{"formula": "monoclinic DyNa2IO6", "sg": "P21/c", "xc": "r²SCAN", "mean electron mass [electron masses]": 0.70}
{"formula": "monoclinic ZnNa2S2", "sg": "P21/c", "xc": "r²SCAN", "mean electron mass [electron masses]": 0.28}
{"formula": "monoclinic Cd2Ge2As3P", "sg": "C2", "xc": "r²SCAN", "mean electron mass [electron masses]": 0.04}
{"formula": "tetragonal ZrAl2BaO6", "sg": "P4/mmm", "xc": "AM05", "mean electron mass [electron masses]": 0.60}
{"formula": "PbUBr6", "sg": "C2/c", "xc": "r2SCAN+rVV10", "mean electron mass [electron masses]": 42.00}
{"formula": "monoclinic Ga2Cu2TeS3", "sg": "C2", "xc": "r²SCAN", "mean electron mass [electron masses]": 0.17}
{"formula": "rhombohedral Ag3K2FrSb2", "sg": "R-3m", "xc": "r²SCAN", "mean electron mass [electron masses]": 0.27}
{"formula": "monoclinic C13H11N", "sg": "P21", "xc": "r2SCAN+rVV10", "mean electron mass [electron masses]": 2.80}
{"formula": "tetragonal SrCsP", "sg": "P4/nmm", "xc": "r2SCAN+rVV10", "mean electron mass [electron masses]": 0.52}
{"formula": "Mg3Fe2O7", "sg": "Cmc21", "xc": "r2SCAN+U", "mean electron mass [electron masses]": 17.00}
{"formula": "monoclinic RuGdCa2O6", "sg": "Pc", "xc": "r²SCAN", "mean electron mass [electron masses]": 2.50}
{"formula": "monoclinic CrTl2K2Cl6", "sg": "C2/m", "xc": "r2SCAN+U+rVV10", "mean electron mass [electron masses]": 2.00}
{"formula": "tetragonal ordered Hf0.75Zr0.25O2", "sg": "P-4m2", "case": "-3% (001) biaxial strain, out-of-plane dimension fixed", "xc": "GGA-PBEsol", "mean electron mass [electron masses]": 0.98}
{"formula": "C8F8", "sg": "I41/a", "xc": "r2SCAN+rVV10", "mean electron mass [electron masses]": 27.00}
{"formula": "monoclinic Sr(BrO3)2·H2O", "sg": "C2/c", "xc": "r²SCAN", "mean electron mass [electron masses]": 1.40}
{"formula": "monoclinic NbMnCl6", "sg": "C2/c", "xc": "r2SCAN+U+rVV10", "mean electron mass [electron masses]": 6.80}
{"formula": "monoclinic MnLiRbBr4", "sg": "P21/m", "xc": "r2SCAN+U+rVV10", "mean electron mass [electron masses]": 0.56}
{"formula": "rhombohedral Al5In2As4P3", "sg": "R3m", "xc": "N12", "mean electron mass [electron masses]": 0.37}
{"formula": "orthorhombic NbAg3O4", "sg": "Imm2", "xc": "r²SCAN", "remark": "doubtful: it relaxed to a cell whose proportions differ from the given one's by over 8%", "mean electron mass [electron masses]": 1.40}
{"formula": "monoclinic InTl3Ba4As4", "sg": "Cm", "xc": "r2SCAN+D4", "remark": "doubtful", "mean electron mass [electron masses]": 0.72}
{"formula": "Na2LaBiSe4", "sg": "P2/m", "xc": "r2SCAN+rVV10", "mean electron mass [electron masses]": 0.34}
{"formula": "C11H6ClN4O3Re", "sg": "P-1", "xc": "r2SCAN+rVV10", "mean electron mass [electron masses]": 4.60}
{"formula": "orthorhombic AlLi2F5", "sg": "Cmcm", "xc": "r²SCAN", "mean electron mass [electron masses]": 0.68}
{"formula": "tetragonal K2NaN3H6", "sg": "P42/m", "xc": "r²SCAN", "mean electron mass [electron masses]": 0.49}
{"formula": "orthorhombic CuLi2Br2Cl", "sg": "Cmc21", "xc": "r²SCAN", "mean electron mass [electron masses]": 0.40}
{"formula": "triclinic C22H10Cl4N2", "sg": "P-1", "case": "at 1.5 GPa", "xc": "DFT-LDA", "mean electron mass [electron masses]": 1.77}
{"formula": "rhombohedral HfSrF6", "sg": "R-3m", "xc": "DFT-LDA", "mean electron mass [electron masses]": 0.73}
{"formula": "triclinic V3SeI3Br4", "sg": "P1", "xc": "r2SCAN+U+rVV10", "mean electron mass [electron masses]": 5.00}
{"formula": "BaSbBiO6", "sg": "P312", "xc": "GGA-PBEsol", "mean electron mass [electron masses]": 0.48}
{"formula": "monoclinic AlCrV", "sg": "C2/m", "xc": "r²SCAN", "mean electron mass [electron masses]": 2.40}
{"formula": "trigonal CrCdCsCl6", "sg": "P312", "xc": "r2SCAN+U+rVV10", "mean electron mass [electron masses]": 37.00}
{"formula": "monoclinic VCaP4O12", "sg": "C2/c", "xc": "r2SCAN+U", "mean electron mass [electron masses]": 0.54}